hybrid DFT (HSE06) predicts that SnPb3S2Se2 (#166) has a volume of the conventional unit cell (hexagonal axes, 24 atoms) of 658.1 Å³ and a volume per atom of 27.42 Å³.

B3LYP predicts that wolframite-type GaTaO4 (P2/c) has a cell volume V (12 atoms) of 130.4 Å³.

vdW-DF-C09 gives 2H-barium nickelate a cell volume V of 128.9 Å³, a number of formula units Z of 2 and a volume per atom of 12.89 Å³.

DFT (r2SCAN) gives CmWN3 (#40) a unit cell volume (20 atoms) of 310.8 Å³.

PET-OMat-S (machine-learned potential) gives CdHgSTe (R3m) a unit cell volume (hexagonal axes) of 378.8 Å³ and a number of formula units Z of 3.

DFT (r2SCAN) predicts that GaV9Ge2 (#47) has a cell volume V of 322.6 Å³ and a number of atoms in the cell of 24.

DFT (r2SCAN) gives AlGaInAs3 (#44) a volume of the unit cell of 295.1 Å³, a number of atoms in the cell of 12 and a volume per atom of 24.60 Å³.

PET-OMAD-S (machine-learned potential) predicts that NbWGe2 (#187) has a unit cell volume of 64.91 Å³ and a number of atoms in the cell of 4.

DFT (r2SCAN) gives Fe4Cr (#139) (remark: doubtful) a cell volume V of 118.6 Å³, a number of atoms in the cell of 10 and a volume per atom of 11.86 Å³.

DFT (r2SCAN) predicts that copper germanide (#139) has a volume of the conventional unit cell of 99.02 Å³ and a number of atoms in the cell of 8.

DFT-PBEsol gives Ti2MoP2 (P4/mbm) a volume of the unit cell of 137.6 Å³, a number of formula units Z of 2 and a volume per atom of 13.76 Å³.

DFT-PBEsol predicts that Sn2AsTeSe3 (#5) has a unit cell volume of 773.7 Å³, a number of atoms in the cell of 28 and a volume per atom of 27.63 Å³.

r2SCAN+D3(BJ)-ATM gives NaBaTiBiO6 (F-43m) a unit cell volume of 527.0 Å³ and a number of formula units Z of 4.

PET-OMat-S (machine-learned potential) gives GaIn2N3 (#36) a cell volume V (Z = 4) of 348.8 Å³.

DFT (LDA) gives theta-TaN (P-6m2) a cell volume V (Z = 1) of 20.81 Å³ and a volume per atom of 10.40 Å³.

DFT (r2SCAN) predicts that Ta5Cr4 (I4/mmm) has a cell volume of 271.7 Å³, a number of atoms in the cell of 18 and a volume per atom of 15.09 Å³.

DFT (r2SCAN) gives CoW2B2 (#127) a volume of the unit cell of 102.5 Å³, a number of atoms in the cell of 10 and a volume per atom of 10.25 Å³.

MACE-MPA-0+D3(BJ) (machine-learned potential) predicts that SnHfO4 (#31) has a volume of the unit cell (12 atoms) of 149.6 Å³ and a volume per atom of 12.47 Å³.

DFT-PBEsol gives Hf2GeSn (#160) a volume of the conventional unit cell (hexagonal axes) of 354.0 Å³ and a number of formula units Z of 3.

r2SCAN+rVV10 predicts that Rh4Os5Ti8Na2 (#139) has a unit-cell volume of 598.5 Å³ and a number of formula units Z of 2.

SOGGA gives W2RhCu (I4/mmm) a conventional cell volume (Z = 2) of 111.9 Å³.

HSE06+D3 gives AsGaO3 (#99) a cell volume V (Z = 1) of 57.59 Å³ and a volume per atom of 11.52 Å³.

PET-OMat-S (machine-learned potential) predicts that B31 nickel monosilicide has a unit-cell volume (Z = 4) of 96.92 Å³ and a volume per atom of 12.12 Å³.

DFT (r2SCAN) predicts that vanadium aluminum carbide MAX phase (#194) has a unit cell volume of 94.56 Å³ and a number of atoms in the cell of 8.

DFT-PBE predicts that Sr2RuSnO6 (I4/m) has a unit cell volume (20 atoms) of 264.0 Å³.

DFT (r2SCAN) predicts that GaIn2Pd4Sr (#166) has a cell volume V (hexagonal axes) of 479.5 Å³ and a number of atoms in the cell of 24.

DFT (r2SCAN) predicts that KInTe2 (I4/mcm) has a volume of the conventional unit cell (16 atoms) of 563.3 Å³.

HSEsol gives cubic perovskite rubidium tantalate a cell volume V of 63.95 Å³ and a number of atoms in the cell of 5.

DFT (r2SCAN) predicts that W5As (#129) has a unit cell volume of 200.5 Å³, a number of formula units Z of 2 and a volume per atom of 16.71 Å³.

vdW-DF2 predicts that tolbachite (copper(II) chloride) has a unit cell volume of 146.0 Å³, a number of formula units Z of 2 and a volume per atom of 24.34 Å³.

PET-OMat-S (machine-learned potential) predicts that Sn2AlYMg (#156) has a unit-cell volume (Z = 1) of 132.6 Å³ and a volume per atom of 26.53 Å³.

HSE06+D3 gives Re2C (#194) a volume of the conventional unit cell (Z = 2) of 66.54 Å³ and a volume per atom of 11.09 Å³.